Calculated properties

Q: What does r²SCAN+rVV10 with HSE06 band edges give for a TiO₂(100) (P4₂/mnm)/SrS₂(100) stack?
A: The band offset VBM(TiO₂) − VBM(SrS₂) is -2.70 eV and the band offset CBM(TiO₂) − CBM(SrS₂) is -1.70 eV.

Task: estimate the HSE06 result for P-4m2 InGaSb2(100) [zincblende (110)] on F-43m InSb(110) (remark: not checked against measurements).
Answer: band offset VBM(InGaSb₂) − VBM(InSb) 0.05 eV and band offset CBM(InGaSb₂) − CBM(InSb) 0.08 eV

Q: What does r²SCAN+rVV10 with HSE06 band edges give for a RbCl(110)/PbTe(110) stack, lattice match 3?
A: The band offset VBM(RbCl) − VBM(PbTe) is -3.32 eV and the band offset CBM(RbCl) − CBM(PbTe) is 2.58 eV.

Task: estimate the r²SCAN+rVV10 with HSE06 band edges result for a SnSe₂(0001)/SnSb₂Te₄(0001) stack.
Answer: band offset VBM(SnSe₂) − VBM(SnSb₂Te₄) -1.13 eV and band offset CBM(SnSe₂) − CBM(SnSb₂Te₄) -0.0838 eV

Q: What does r²SCAN+rVV10 with HSE06 band edges give for a BaF₂(110)/Te(101̄0) stack, lattice match 2?
A: The band offset VBM(BaF₂) − VBM(Te) is -4.07 eV and the band offset CBM(BaF₂) − CBM(Te) is 4.35 eV.

Task: estimate the r²SCAN+rVV10 with dielectric-dependent hybrid r²SCAN band edges result for F-43m CuBr(110) on P-4m2 Ga2AsP(100) [zincblende (110)] (remark: not checked against measurements).
Answer: band offset VBM(CuBr) − VBM(Ga₂AsP) -0.68 eV and band offset CBM(CuBr) − CBM(Ga₂AsP) 0.15 eV

Q: What does r²SCAN+rVV10 with HSE06 band edges give for a LiCl(100)/La₂O₂Te(102) stack?
A: The band offset VBM(LiCl) − VBM(La₂O₂Te) is -3.15 eV and the band offset CBM(LiCl) − CBM(La₂O₂Te) is 2.13 eV.

Q: What does r²SCAN+rVV10 with dielectric-dependent hybrid r²SCAN band edges give for a CdZnTe₂(112) [zincblende (110)]/InAs(110) stack, lattice match 2 (remark: not checked against measurements)?
A: The band offset VBM(CdZnTe₂) − VBM(InAs) is -0.25 eV and the band offset CBM(CdZnTe₂) − CBM(InAs) is 1.27 eV.

Q: What does r²SCAN+rVV10 with HSE06 band edges give for Pnma Sb2Se3(100) on I-42d ZnSnP2(110)?
A: The band offset VBM(Sb₂Se₃) − VBM(ZnSnP₂) is -0.236 eV and the band offset CBM(Sb₂Se₃) − CBM(ZnSnP₂) is -0.612 eV.

Q: What does r²SCAN+rVV10 with HSE06 band edges give for an InSbS₃(001)/CdZnTe₂(100) [zincblende (110)] stack?
A: The band offset VBM(InSbS₃) − VBM(CdZnTe₂) is -1.27 eV and the band offset CBM(InSbS₃) − CBM(CdZnTe₂) is -0.64 eV.

Task: estimate the r²SCAN+rVV10 with HSE06 band edges result for a ZnSe(111)B/La₂O₂S(0001) stack, lattice match 3.
Answer: band offset VBM(ZnSe) − VBM(La₂O₂S) 0.240 eV and band offset CBM(ZnSe) − CBM(La₂O₂S) -1.50 eV

Task: estimate the r²SCAN+rVV10 with HSE06 band edges result for a hexagonal MoS₂(0001)/LaSF(001) stack.
Answer: band offset VBM(MoS₂) − VBM(LaSF) 1.10 eV and band offset CBM(MoS₂) − CBM(LaSF) 0.196 eV

Task: estimate the r²SCAN+rVV10 with dielectric-dependent hybrid r²SCAN band edges result for an AlInP₂(100) [zincblende (110)]/Ge(110) stack (remark: not checked against measurements).
Answer: band offset VBM(AlInP₂) − VBM(Ge) -1.40 eV and band offset CBM(AlInP₂) − CBM(Ge) 0.36 eV

Q: What does r²SCAN+rVV10 with HSE06 band edges give for an AlInP₂(100) [zincblende (110)]/SiO₂(100) (I4̄2d) stack?
A: The band offset VBM(AlInP₂) − VBM(SiO₂) is 3.82 eV and the band offset CBM(AlInP₂) − CBM(SiO₂) is -1.82 eV.

Q: What does r²SCAN+rVV10 with HSE06 band edges give for a cubic GeTe(100)/AgScO₂(011̄2) stack?
A: The band offset VBM(GeTe) − VBM(AgScO₂) is 2.62 eV and the band offset CBM(GeTe) − CBM(AgScO₂) is -0.62 eV.

Q: What does r²SCAN+rVV10 with HSE06 band edges give for P63mc CuI(11-20) on I-42d CuGaSe2(101)?
A: The band offset VBM(CuI) − VBM(CuGaSe₂) is 0.125 eV and the band offset CBM(CuI) − CBM(CuGaSe₂) is 1.35 eV.

Task: estimate the r²SCAN+rVV10 with HSE06 band edges result for a ZnSe(110)/ferroelectric orthorhombic HfO₂(110) stack.
Answer: band offset VBM(ZnSe) − VBM(HfO₂) 2.27 eV and band offset CBM(ZnSe) − CBM(HfO₂) -1.43 eV

Task: estimate the r²SCAN+rVV10 with HSE06 band edges result for I41/amd Mg2NF(001) on P4mm BaTiO3(100).
Answer: band offset VBM(Mg₂NF) − VBM(BaTiO₃) 0.86 eV and band offset CBM(Mg₂NF) − CBM(BaTiO₃) 1.24 eV

Q: What does r²SCAN+rVV10 with HSE06 band edges give for a Ta₃N₅(110)/InN(101̄0) stack?
A: The band offset VBM(Ta₃N₅) − VBM(InN) is 0.364 eV and the band offset CBM(Ta₃N₅) − CBM(InN) is 1.91 eV.

Task: estimate the HSE06 result for a CdSnAs₂(101)/AgGaTe₂(101) stack, lattice match 2 (remark: this method missed its lab check).
Answer: band offset VBM(CdSnAs₂) − VBM(AgGaTe₂) 0.29 eV and band offset CBM(CdSnAs₂) − CBM(AgGaTe₂) -0.59 eV

Q: What does r²SCAN+rVV10 with HSE06 band edges give for Fm-3m CsF(110) on Fddd SrN6(011), fit 3?
A: The band offset VBM(CsF) − VBM(SrN₆) is -3.19 eV and the band offset CBM(CsF) − CBM(SrN₆) is -0.753 eV.

Task: estimate the r²SCAN+rVV10 with HSE06 band edges result for a Si₃Ge(210) [diamond structure (310)]/AlO₂H(100) stack.
Answer: band offset VBM(Si₃Ge) − VBM(AlO₂H) 3.89 eV and band offset CBM(Si₃Ge) − CBM(AlO₂H) -3.14 eV

Task: estimate the r²SCAN+rVV10 with HSE06 band edges result for P4/nmm PrOBr(001) on Pm-3m BaSnO3(100) (remark: 4f levels left out).
Answer: band offset VBM(PrOBr) − VBM(BaSnO₃) -1.91 eV and band offset CBM(PrOBr) − CBM(BaSnO₃) 0.883 eV

Q: What does r²SCAN+rVV10 with HSE06 band edges give for I-42d ZnGeP2(100) on F-43m GaP(100), fit 2 (remark: not checked against measurements)?
A: The band offset VBM(ZnGeP₂) − VBM(GaP) is 0.09 eV and the band offset CBM(ZnGeP₂) − CBM(GaP) is -0.26 eV.